First-principles data

At the r²SCAN+rVV10 level, the AlInAs$_{2}$(001) [P$\bar{4}$m2] [zincblende (100)]/AlNbO$_{4}$(001) [C2/m] interface shows an interfacial work of separation of 0.51 J/m^2, a shortest interfacial contact distance of 2.36 Å and a dipole-induced potential shift at the interface of 0.60 eV.
At the PBEsol level, Rb$_{4}$I$_{3}$BrF$_{4}$ [Amm2] shows a bulk elastic modulus of 19 GPa.
According to r2SCAN, CaCu$_{2}$V$_{2}$O$_{8}$ [P2$_{1}$/c] has a V/N of 13.0 Å3/atom.
According to the study of adsorption in HSE06+D4 (starting from r²SCAN's structures), the (01-12) surface of delafossite LuAgO2 [R-3m] has a CO adsorption energy (HSE06+D4) of -0.41 eV.
At the r²SCAN+rVV10 level, C14H14ClNO4 [P-1] shows an E(VB) − E(VB−1) of 0.09 eV.
According to r2SCAN, YNiSb [P63/mmc] has a mean Bader basin volume V$_{Bader}$ of Y of 16.0 Å^3, a mean Bader basin volume V$_{Bader}$ of Ni of 18.0 Å^3 and a mean Bader basin volume V$_{Bader}$ of Sb of 29.2 Å^3.
According to r2SCAN, Sr$_{2}$Pt$_{7}$AlAs$_{3}$ [I$\bar{4}$m2] has an EFG tensor eigenvalue V$_{zz}$ for Sr of -2.13 ×10²¹ V/m², an EFG asymmetry parameter η at the Sr site of 0.17, a magnitude of the Sr quadrupole coupling constant of 15.7 MHz, a maximum strontium nuclear quadrupole resonance (NQR) frequency of 2.61 MHz, an EFG tensor eigenvalue V$_{zz}$ for Al of -0.47 ×10²¹ V/m² and an EFG asymmetry parameter η at the Al site of 0.00.
According to PBEsol, LiPd7As2 [I4/mmm] has a magnetic moment per atom of 0.00 μB per atom.
At the r²SCAN+rVV10 level, ordered Hg$_{0.75}$Cd$_{0.25}$Te [Pmn2$_{1}$] (evaluated at temperature T = 300 K) shows a median mean free path of heat-carrying phonons of 5.4 nm, a median group speed of heat-conducting phonon modes of 1.1 km/s and a median τ of heat-carrying phonons of 4.1 ps.
According to r²SCAN+rVV10 shifted to the HSE06 gap, CsNaNbCl$_{6}$ [P$\bar{3}$1c] has a refractive index perpendicular to the c axis at 589 nm of 1.66 and a n (E ∥ c, λ = 589 nm) of 1.71.
At the PBEsol level, CdAl$_{4}$Sb$_{4}$Te [R3m] shows a lowest Γ-point phonon frequency excluding acoustic modes (imaginary reported as negative) of 27.98 cm-1.
According to r2SCAN, Ca$_{3}$ScAlSiS$_{8}$ (110) [Pc] has a surface energy γ of 0.67 J/m^2.
According to r²SCAN+rVV10 shifted to the HSE06 gap, monoclinic Tl2ThI4Br2 [C2/m, monoclinic] has an index of refraction at 589 nm along a principal axis tilted 22° from a of 2.21, a refractive index along the b axis at 589 nm of 2.26 and a refractive index at 589 nm at 14° to the c axis of 2.29.
According to HSE06, MgY$_{2}$ScP [P4/mmm] has a mean density of states in a window of roughly ±0.2 eV centred on E$_{F}$ of 0.718 states/eV per atom, a G$_{H}$ of 42.25 GPa, an E$_{VRH}$ of 103.1 GPa, an elastic stiffness coefficient c$_{11}$ of 148.8 GPa, an elastic stiffness coefficient c$_{12}$ of 12.28 GPa and an elastic stiffness coefficient c$_{13}$ of 20.96 GPa.
At the r²SCAN+rVV10 level, Pt(001) on a Ti-terminated 211 MAX-structured Ti$_{2}$AlN(0001) substrate (remark: this method failed its lab check) shows an interfacial work of separation of 6.56 J/m^2, a work of adhesion W$_{ad}$ (at most 2γ_metal) of 5.00 J/m^2 and an equilibrium contact angle of 0 degrees.
According to LDA+SOC, Fe$_{3}$Pt$_{2}$Ni (100) [C2/m] (6.4-Å-thick slab) has a mean density of states in a window of roughly ±0.2 eV centred on E$_{F}$ of 0.975 states/eV per atom, a largest local magnetic moment (spin contribution) of 2.708 μ_B and a largest absolute orbital contribution to an atom's magnetic moment of 0.079 μ_B.
According to r2SCAN, Sr2Co12P7 [P-6] has a Drude plasma frequency of 1.55 eV, a root-mean-square Fermi velocity of 2.07 ×10⁵ m/s, a product of electrical resistivity ρ and carrier mean free path λ of 46.2 ×10⁻¹⁶ Ω m², a ħω_p,min of 0.97 eV, a max. plasma freq. of 2.32 eV and a best-axis ρλ of 22.5 ×10⁻¹⁶ Ω m².
According to r²SCAN+U+rVV10, CuGa2(SeO3)4 [P21/c] has a distance to the convex hull of 0.0 meV per atom and a calculated density of 4.61 g/cc.
At the r2SCAN level, TlY(AsO$_{4}$)$_{2}$ [I$\bar{4}$m2] shows a distance to the convex hull of 14 meV per atom, an atomization energy per atom of 4.75 eV atom⁻¹, a calculated density of 6.03 g/cc and a ΔH$_{f}$ (incl. SOC) of -1.845 eV atom⁻¹.
According to WC, Y2PdZnO6 [R-3] has a V/N of 11.7 Å3/atom.
At the r²SCAN+D3(BJ) level, CdI2-type ZrTe$_{2}$ (uniaxial [1$\bar{1}$00] strain of +3%) shows a mean density of states in a window of roughly ±0.2 eV centred on E$_{F}$ of 0.192 states/eV per atom, an average v$_{F}$ of 3.564 10⁵ m/s, a total energy per atom referenced to zero strain of 5.717 meV per atom and a stress along the uniaxial loading direction (positive for tension) of 2.006 GPa.
According to r²SCAN+rVV10, HgInS [C2/m] has an average partial charge on mercury by Bader partitioning of 0.02 e, an average partial charge on indium by Bader partitioning of 0.92 e and an average partial charge on sulfur by Bader partitioning of -0.94 e.
According to r2SCAN, La$_{4}$RhAg$_{3}$ [P4/mmm] has a product of resistivity and electron mean free path along the least favourable axis of 16.5 ×10⁻¹⁶ Ω m².
At the LDA level, La2Co4Sb3As [Amm2] (remark: doubtful: it includes the strain energy of another functional's geometry) shows an E$_{f}$ of -0.59 eV atom⁻¹.